| Formula | Space group | Theory | Result |
|---|---|---|---|
| Cd4Zn2S3Se3 | P3m1 | GGA-PBEsol | unit-cell volume (Z = 1) 292.5 Å³; volume per atom 24.37 Å³ |
| Co3NiAl4 | Im-3m | GGA-PBEsol | unit cell volume (16 atoms) 182.3 Å³ |
| F6NdPr | Pmc21 | r²SCAN | unit cell volume 217.6 Å³; number of formula units Z 2 |
| Cs2PdBr4 | I4/mmm | r²SCAN | volume of the conventional unit cell (14 atoms) 602.7 Å³ |
| zinc-blende CdSe | F-43m | revPBE+D3(BJ) | unit cell volume 226.8 Å³; number of atoms in the cell 8 |
| cubic O3SrTi | Pm-3m | optB88-vdW | volume of the unit cell 60.47 Å³; number of formula units Z 1; volume per atom 12.09 Å³ |
| chalcopyrite CuInSe2 | I-42d | r2SCANh | cell volume V 391.7 Å³; number of formula units Z 4 |
| CY3 | C2/m | r2SCAN+D4 | unit cell volume (Z = 4) 413.1 Å³ |
| stannite-type Ag2S4SnZn | - | r²SCAN | volume of the unit cell (Z = 2) 366.1 Å³ |
| Mo2ReS8W | Pmm2 | r2SCAN+D3(BJ) | cell volume 214.3 Å³; number of atoms in the cell 12 |
| KLi2AlF6 | Imm2 | r2SCAN+rVV10 | unit cell volume 246.6 Å³; number of atoms in the cell 20; volume per atom 12.33 Å³ |
| rock-salt PYb | - | r2SCAN+D3 | unit cell volume 172.8 Å³; number of atoms in the cell 8; volume per atom 21.60 Å³ |
| Be3Cd5Se4Te4 | R3m | r²SCAN | volume of the unit cell (hexagonal axes) 1312 Å³; number of atoms in the cell 48 |
| Ba3O7Ti2 | Fmm2 | GGA-PBEsol | volume of the conventional unit cell (48 atoms) 672.8 Å³ |
| BiS3Sb | R3m | rev-vdW-DF2 | unit-cell volume (hexagonal axes, Z = 3) 377.7 Å³; volume per atom 25.18 Å³ |
| Ni6O7 | R-3 | r²SCAN | volume of the unit cell (hexagonal axes, 39 atoms) 365.0 Å³ |